DFT results

crystal & space group & method & result \\
\hline
GaOCl & P2$_{1}$/m, No. 11 & PET-OMat-S+D3(BJ) (machine-learned potential) & conventional cell volume (6 atoms) 114.2 Å³ \\
BaCuP & P6$_{3}$/mmc, No. 194 & PET-OMAD-S (machine-learned potential) & unit-cell volume (6 atoms) 135.2 Å³; volume per atom 22.54 Å³ \\
Sc2ZrN3 & P63/mmc & r2SCAN meta-GGA & volume of the unit cell (12 atoms) 139.1 Å³ \\
BaNdCuO$_{2}$(BO$_{3}$) & P4bm, No. 100 & r2SCAN+U & cell volume V 228.8 Å³; number of formula units Z 2; volume per atom 12.71 Å³ \\
Al$_{5}$P$_{2}$As$_{3}$ & I$\bar{4}$m2, No. 119 & PET-MAD-S 1.6 (machine-learned potential) & unit-cell volume 438.7 Å³; number of atoms in the cell 20 \\
In$_{2}$PAs & P$\bar{4}$m2, No. 115 & GFN1-xTB (tight binding) & conventional cell volume (4 atoms) 109.0 Å³ \\
PdCrTiO$_{6}$ & P4$_{2}$nm, No. 102 & r2SCAN meta-GGA & unit cell volume 182.9 Å³; number of formula units Z 2 \\
SrZnO$_{2}$ & Pnma, No. 62 & DFT (PBEsol) & unit cell volume (16 atoms) 217.9 Å³ \\
SnBr$_{2}$F$_{2}$ & I4/mmm, No. 139 & rev-vdW-DF2 & unit cell volume 264.5 Å³; number of atoms in the cell 10 \\
BaSrHfZrO$_{6}$ & P4$_{2}$/mmc, No. 131 & DFT (PBEsol) & volume of the unit cell (20 atoms) 284.7 Å³ \\
InAlTeO$_{2}$ & Cm, No. 8 & rVV10 & unit cell volume 389.7 Å³; number of atoms in the cell 20 \\
Ba$_{2}$LaAg$_{5}$Se$_{6}$ & C2/m, No. 12 & r2SCAN+rVV10 & volume of the conventional unit cell (Z = 2) 726.3 Å³ \\
CsZnAs & P4/nmm, No. 129 & HSE06 hybrid DFT & unit-cell volume 178.7 Å³; number of formula units Z 2; volume per atom 29.79 Å³ \\
Ba$_{2}$CuGa$_{5}$ & Cmcm, No. 63 & r2SCAN meta-GGA & volume of the unit cell 798.4 Å³; number of formula units Z 4 \\
Li3GaP2 & Ibam & r2SCAN meta-GGA & volume of the conventional unit cell (24 atoms) 395.0 Å³ \\
wurtzite GaP & - & vdW-DF-cx & unit cell volume 83.09 Å³; number of formula units Z 2 \\